DFT results

Crystal  Method  Remark  Result
Rb2S(111)/orthorhombic perovskite BaTiO3(100) stack  r2SCAN+rVV10  -  W_sep 0.83 J/m²; shortest interatomic distance across the interface 2.37 angstrom; interfacial dipole shift -2.51 eV
LaSe(100)/Sb2Te3(0001) stack  r2SCAN+rVV10  this method failed a lab check: work of separation  W_sep 0.78 J/m²
Bi2O2Te(101)/CaSO4(100) stack  r2SCAN+rVV10  -  W_sep 0.27 J/m²; shortest interatomic distance across the interface 2.96 angstrom; interfacial dipole shift -0.13 eV
CoO(100)/Cu2CdGeTe4(001) stack  r2SCAN+rVV10  -  W_sep 0.77 J/m²; shortest interatomic distance across the interface 2.00 angstrom; interfacial dipole shift -0.52 eV
monoclinic MoO2(10-1)/cubic La(111) stack  r2SCAN+rVV10  -  W_sep 3.49 J/m²; shortest interatomic distance across the interface 2.25 angstrom; work function of MoO2 minus that of La 1.45 eV
TaP(101)/Ag3Sn(100) stack  r2SCAN+rVV10  -  W_sep 2.04 J/m²; shortest interatomic distance across the interface 2.43 angstrom; work function of TaP minus that of Ag3Sn 0.17 eV
Cmcm ScSi(010) on P63/mmc WS2(0001)  r2SCAN+rVV10  this method failed a lab check: work of separation  W_sep 0.87 J/m²
P63/mcm Zr5Al3C(10-10) on P21/m TaSe3(001)  r2SCAN+rVV10  -  W_sep 1.80 J/m²; shortest interatomic distance across the interface 2.34 angstrom; work function of Zr5Al3C minus that of TaSe3 -0.96 eV
Bi12SiO20(100)/CaMoO4(001) stack  r2SCAN+rVV10  -  W_sep 0.686 J/m²; shortest interatomic distance across the interface 2.30 angstrom; interfacial dipole shift -0.840 eV
δ-MoN-type MoN(0001)/In(101) interface  r2SCAN+rVV10  -  W_sep 1.88 J/m²; min(W_sep, 2γ_metal) 1.03 J/m²; contact angle 0 deg; film–substrate separation 1.71 angstrom
CuCrO2(1-102)/monoclinic Ga2O3(100) stack, fit 2  r2SCAN+rVV10  -  W_sep 1.70 J/m²; shortest interatomic distance across the interface 1.91 angstrom; interfacial dipole shift 0.272 eV
ZrTe5(010)/InSe(0001) (P63/mmc) stack  r2SCAN+rVV10  this method failed a lab check: work of separation  W_sep 0.18 J/m²